{"formula": "Pt₂AgZn", "sg": "Pmm2", "xc": "WC", "electronic density of states near the Fermi level (within about 0.2 eV) [states/eV per atom]": 0.398, "Fermi-surface average of v_F [10⁵ m/s]": 6.511}
{"formula": "NaCeTiO₄", "sg": "P4/nmm", "xc": "HSE06", "calculated band gap E_g [eV]": 1.82}
{"formula": "(0001) BiZn₆Al₆Ir₅O₂₄ surface", "sg": "P-3m1", "xc": "r2SCAN", "remark": "may be polar", "specific surface energy [J/m²]": 0.91}
{"formula": "MgSeO4", "sg": "Pnma", "case": "electrons", "xc": "r²SCAN+SOC", "maximum PF/τ at 300 K [×10¹⁰ W/(m K² s)]": 3.1, "maximum PF/τ at 600 K [×10¹⁰ W/(m K² s)]": 8.4, "maximum PF/τ at 900 K [×10¹⁰ W/(m K² s)]": 15}